r2SCAN with HSE06 band edges predicts that the O self-interstitial (O_i) in SbO(AsO4) in P212121 (remark: further charges may be stable) has an emission linewidth at room temperature for hole capture by the +1 charge state of 0.81 eV. r2SCAN with HSE06 band edges gives Sb at the Zr position (Sb_Zr) in zirconium(IV) fluoride (ZrF4) in P21/c an emission linewidth at room temperature for hole capture by the -1 charge state of 0.81 eV. r2SCAN with HSE06 band edges gives the Ca self-interstitial (Ca_i) in calcium carbodiimide (CaCN2) in R-3m (remark: further charges may be stable) an emission linewidth at room temperature for hole capture by the +1 charge state of 0.57 eV. r2SCAN with HSE06 band edges gives a missing O atom (V_O) in zirconium oxide sulfide (ZrOS) in P213 (remark: further charges may be stable) an emission linewidth at room temperature for electron capture by the +2 charge state of 0.41 eV. r2SCAN+rVV10 with HSE06 band edges predicts that Cr on Ge's site in K4GeSe4 in P-43n (site 2a at 0 0 0) has an emission linewidth at room temperature for hole capture by the -1 charge state of 0.43 eV. r2SCAN+rVV10 with HSE06 band edges predicts that the Br self-interstitial (Br_i) in SrThBr6 in Pmma has an emission linewidth at room temperature for hole capture by the -1 charge state of 0.46 eV. r2SCAN with HSE06 band edges gives a missing F atom (V_F) in Na2UF8 in I4/mmm an emission linewidth at room temperature for hole capture by the 0 charge state of 0.68 eV. r2SCAN with HSE06 band edges gives K at the Ba position (K_Ba) in BaW2TeO9 in P21 an emission linewidth at room temperature for electron capture by the 0 charge state of 0.81 eV. r2SCAN+rVV10 with HSE06 band edges predicts that Nb on Th's site in K2ThSeS2 in C2/m has an emission linewidth at room temperature for hole capture by the 0 charge state of 0.37 eV. r2SCAN with HSE06 band edges predicts that F at the O position (F_O) in Sr4Cu2O7 in P21/c (Wyckoff position 4e at (0.31, 0.73, 0.19)) (remark: further charges may be stable) has an emission linewidth at room temperature for hole capture by the 0 charge state of 0.35 eV. r2SCAN with HSE06 band edges predicts that Ti at the Mg position (Ti_Mg) in magnesium monoxide (MgO) in Fm-3m has an emission linewidth at room temperature for hole capture by the +1 charge state of 0.75 eV. r2SCAN with HSE06 band edges gives N on O's site in β-Li3PO4 in Pmn21 (site 4b at 0.21 0.69 0.4) an emission linewidth at room temperature for electron capture by the 0 charge state of 0.89 eV. r2SCAN with HSE06 band edges gives Ni at the W position (Ni_W) in tricalcium tungstate (Ca3WO6) in R-3 (Wyckoff site 3a, x = 0, y = 0, z = 0) an emission linewidth at room temperature for electron capture by the -1 charge state of 0.59 eV. r2SCAN with HSE06 band edges gives a missing Nd atom (V_Nd) in BaNdGaO4 in P212121 an emission linewidth at room temperature for electron capture by the -2 charge state of 0.72 eV. r2SCAN+rVV10 with HSE06 band edges gives W at the Ta position (W_Ta) in Rb2CuTaSe4 in Fddd an emission linewidth at room temperature for hole capture by the 0 charge state of 0.27 eV. r2SCAN+rVV10 with HSE06 band edges gives P at the Si position (P_Si) in Si2Se3S in Cm an emission linewidth at room temperature for electron capture by the +1 charge state of 0.37 eV. r2SCAN with HSE06 band edges predicts that N at the O position (N_O) in RbOH·H2O in Cmc21 (Wyckoff site 4a, x = 0, y = 0.47, z = 0.1) has an emission linewidth at room temperature for electron capture by the 0 charge state of 1.23 eV. r2SCAN with HSE06 band edges predicts that Se vacancy in Mg6Se5S in C2/m (site 4g at 0 0.33 0) (remark: further charges may be stable) has an emission linewidth at room temperature for hole capture by the +1 charge state of 0.51 eV. r2SCAN+rVV10 with HSE06 band edges gives Ge vacancy in GeAsSe in C2/m an emission linewidth at room temperature for hole capture by the -2 charge state of 0.23 eV. r2SCAN with HSE06 band edges predicts that Li at the Mg position (Li_Mg) in Mg2ZnS3 in Cc (Wyckoff site 4a, x = 0, y = 0.08, z = 0) has an emission linewidth at room temperature for electron capture by the 0 charge state of 0.45 eV. r2SCAN with HSE06 band edges gives Li at the Mg position (Li_Mg) in MgHf2O5 in Cmcm an emission linewidth at room temperature for electron capture by the 0 charge state of 0.80 eV. r2SCAN with HSE06 band edges predicts that the S self-interstitial (S_i) in magnesium thioaluminate (MgAl2S4) in Pnma has an emission linewidth at room temperature for hole capture by the -2 charge state of 0.53 eV. r2SCAN with HSE06 band edges gives a missing O atom (V_O) in NaPr(SeO4)2 in P-1 (2i site at (0.44, 0.41, 0.18)) (remark: further charges may be stable) an emission linewidth at room temperature for electron capture by the +1 charge state of 0.68 eV. r2SCAN with HSE06 band edges predicts that S at the N position (S_N) in Si2(CN2)N2 in Aea2 (Wyck. 8b, frac. coords. 0.03 0.09 0.06) has an emission linewidth at room temperature for electron capture by the +1 charge state of 0.91 eV.